DFT results

crystal & space group & functional & remark & result \\
\hline
Ge2TeS & Pmc2_1, no. 26 & r2SCAN+D4 & - & total spin moment 0.00 μB per formula unit \\
Ir3Pa2Y3 & P6_3/mcm, no. 193 & r2SCAN & - & total spin moment 0.00 μB/formula unit \\
CrNiO3 & P-1, no. 2 & r2SCAN+U & - & total magnetic moment per formula unit 0.00 μB \\
CdBr & P-3m1, no. 164 & r2SCAN+rVV10 & - & total magnetic moment 0.00 μB per formula unit \\
Rb3As4OBr2Cl4F7 & P1, no. 1 & HSE06 & - & net moment per formula unit 0.00 μB \\
Au2Pd3Ni7 & P-1, no. 2 & r2SCAN & the magnetic order is undecided & magnetic moment per formula unit 5.83 μB \\
CoPd & R-3m & r2SCAN & - & total spin moment per formula unit 2.2 μB \\
perite BiPbO2Cl & - & r2SCAN+rVV10 & - & total magnetic moment 0.00 μB per formula unit \\
Sc6TeO12 & R-3, no. 148 & r2SCAN & - & total spin moment 0.00 μB per formula unit \\
VBeO2 & P3m1, no. 156 & r2SCAN+U & - & total spin moment 0.00 μB per formula unit \\
V4TlO8 & Cm, no. 8 & HSE06 & - & magnetic moment per formula unit 5.00 μB \\
CdI2-type MgI2 & - & r2SCAN+rVV10 & - & total magnetic moment 0.00 μB/formula unit \\
FeI2Cl2 & Cmmm, no. 65 & r2SCAN+U+rVV10 & - & net magnetic moment per f.u. 0.00 Bohr magnetons \\
GdBaO6I & P312, no. 149 & r2SCAN+SOC & another spin order may be lower & total spin moment 6.98 μB/formula unit \\
RbAlTiO4 & Pmm2 & r2SCAN & - & magnetic moment per formula unit 0.00 μB \\
NaCaBiN2 & Pmmm & r2SCAN & the magnetic order is undecided & total spin moment 0.52 μB per formula unit \\
Mo2ThSi2C & P4/mmm, no. 123 & r2SCAN & - & total magnetic moment per formula unit 0.00 μB \\
LiCo2OF3 & R3m & r2SCAN & - & total magnetic moment per formula unit 0.00 μB \\
LiCrF6 & P-1 & r2SCAN+U+rVV10 & the magnetic order is undecided & magnetic moment per formula unit 1.00 μB \\
Mo7NbSi16 & P4/mmm, no. 123 & r2SCAN & - & magnetic moment per formula unit 0.00 μB \\
Cu4AgCo3 & P2/m, no. 10 & mBEEF & another spin order may be lower & net magnetic moment 5.43 μB per formula unit \\
WPtNi & P4/nmm & HSE06 & another spin order may be lower & total spin moment 1.08 μB/formula unit \\
Mo3CsS3 & P6_3/m, no. 176 & PBE & - & total magnetic moment per formula unit 0.00 μB \\
Pd5As3 & Amm2, no. 38 & r2SCAN+rVV10 & - & total magnetic moment 0.00 μB per formula unit \\